Simulation summary

BaAuF5 (space group Cmme) by r²SCAN => total magnetic moment per atom 0.0 Bohr magnetons per atom